Computed values

Formula	Symmetry	Theory	Result
InGaO3	R3c	SevenNet-l3i5 (machine-learned potential)	cell volume V (hexagonal axes) 345.2 Å³; number of formula units Z 6; volume per atom 11.51 Å³
TaRhAl2	P4/mmm	PET-MAD-S 1.6 (machine-learned potential)	cell volume V (4 atoms) 59.46 Å³
TaP (tantalum phosphide)	I4_1md	DFT (PBEsol)	cell volume V 123.7 Å³; number of formula units Z 4
rhombohedral barium titanate	-	DFT (PBE)	cell volume V (hexagonal axes, 15 atoms) 205.3 Å³
K3Cl2I	P-3m1	r2SCAN+D3(BJ)	cell volume V 205.6 Å³; number of formula units Z 1
VAs2 (vanadium diarsenide)	I4/mmm	r2SCAN meta-GGA	cell volume V (6 atoms) 91.39 Å³
AlInO3	R3c	SevenNet-l3i5 (machine-learned potential)	cell volume V (hexagonal axes, Z = 6) 316.8 Å³
C11H15NO	P-1	r2SCAN+rVV10	cell volume V (56 atoms) 474.9 Å³
Ag2Ga2SSe3	C2	DFT (PBEsol)	cell volume V 372.7 Å³; number of formula units Z 2
W2MnFe3	P6_3/mmc	r2SCAN meta-GGA	cell volume V (12 atoms) 150.6 Å³
Ag14Sn2Se9	P-1	r2SCAN meta-GGA	cell volume V (Z = 1) 584.8 Å³; volume per atom 23.39 Å³
TiSeTe	P3m1	r2SCAN+rVV10	cell volume V 74.41 Å³; number of atoms in the cell 3
B19′ TiPd	-	r2SCAN meta-GGA	cell volume V 61.82 Å³; number of atoms in the cell 4
HgGaAlTe4	C2	SevenNet-0 (machine-learned potential)	cell volume V (14 atoms) 470.4 Å³
HfSe2 (hafnium diselenide)	Pbca	r2SCAN meta-GGA	cell volume V (Z = 8) 545.3 Å³; volume per atom 22.72 Å³
Sc2GeSiO7	Cm	DFT (PBEsol)	cell volume V 262.8 Å³; number of formula units Z 2; volume per atom 11.95 Å³